Computed values

Within DFT-LDA, MnPd2Li [Fm-3m, no. 225] (on the lattice of MnPd2Ga) is found to have a magnetization M of 1.10 μB/atom.

CoPdAg2In [P3m1, no. 156] (+2.4% biaxial strain in the (0001) plane, other dimensions held) was studied in DFT-LDA, where its magnetization M equals 0.36 μB/atom.

Within dielectric-dependent PBE0, amorphous TaYO4 on 4H-SiC (remark: a learned potential made the glass) is found to have a calculated band-gap energy of the gate insulator of 5.929 eV.

Within r²SCAN, La2TaNbO8 [Cm, no. 8] (1 + 1 superlattice) is found to have a mean separation ⟨d⟩ between tantalum and its 6 closest neighbors of 1.992 Å and a mean separation ⟨d⟩ between niobium and its 6 closest neighbors of 1.992 Å.

Within r2SCAN+rVV10, MgGeN2 (010) (Pna21) covered by Cu2WS4 (001) (I-42m) is found to have a work of interfacial separation of 0.47 J/m², a smallest cross-interface atomic separation of 2.64 Å and an interface dipole of -0.49 eV.

Within r2SCAN+U, T′-phase La2CuO4 is found to have a mass per unit volume of 6.68 g cm⁻³ and a decomposition energy (negative if stable) of -20 meV atom⁻¹. Experiment gives La2CuO4 (Cmce) a density of 7.03 g/cm³ (single crystal, annealed in N2).

Within HSE06 + spin-orbit coupling, holes in MgCdSeS [P3m1] is found to have a peak thermoelectric power factor per relaxation time at 300 K of 5.3 ×10¹⁰ W/(m K² s), a peak thermoelectric power factor per relaxation time at 600 K of 16 ×10¹⁰ W/(m K² s) and a peak thermoelectric power factor per relaxation time at 900 K of 30 ×10¹⁰ W/(m K² s).

La3IrIn [P21/m, no. 11] was studied in r²SCAN, where its g(E_F) equals 0.81 per eV per atom.

ScSb2 [P4/nmm, no. 129] was studied in r²SCAN, where its θ_D from elastic constants equals 183.9 K.

ScTi2Mo [P4/mmm, no. 123] was studied in r²SCAN, where its unsigned quadrupole coupling constant (QCC) of Ti equals 9.56 MHz, its max. NQR freq. (Ti) equals 2.05 MHz, its principal EFG component V_zz at the Mo site equals 5.82 ×10²¹ V/m², its molybdenum electric field gradient (EFG) asymmetry parameter equals 0.00, its unsigned quadrupole coupling constant (QCC) of Mo equals 3.10 MHz and its max. NQR freq. (Mo) equals 0.929 MHz.

Within r²SCAN, Sr3Al2Ge2 [Immm, no. 71] (-2.25% biaxial strain in the (100) plane) is found to have a calculated band gap of 0.00 eV.

Within r2SCAN+rVV10, C2H2N8O3Pb [C2/c] is found to have an average on-site harmonic force constant for lead of 68 N/m, an average on-site harmonic force constant for carbon of 822 N/m, an average on-site harmonic force constant for oxygen of 385 N/m, an average on-site harmonic force constant for nitrogen of 633 N/m and an average on-site harmonic force constant for hydrogen of 266 N/m.